Simulation summary

Compound & Space group & Method & Result \\
\hline
Ti2Ta2Mo3 & C2/m & r2SCAN meta-GGA & hull distance 28 meV per atom; cohesive energy 6.15 eV/atom; N(E$_{F}$) 1.05 per eV per atom; unrenormalized Sommerfeld coefficient γ$_{0}$ 17.36 mJ/(mol K²); D$_{calc}$ 10.74 g cm⁻³; energy of formation including the spin-orbit interaction -0.129 eV/atom \\
RaN$_{2}$ & C2/c, monoclinic & r2SCAN meta-GGA & molar heat capacity at constant volume at 50 K 20.1 J/(mol K); molar heat capacity at constant volume at 100 K 37.5 J/(mol K); molar heat capacity at constant volume at 200 K 55.2 J/(mol K); molar heat capacity at constant volume at 298 K 61.2 J/(mol K); molar heat capacity at constant volume at 600 K 68.4 J/(mol K); molar heat capacity at constant volume at 1000 K 71.7 J/(mol K) \\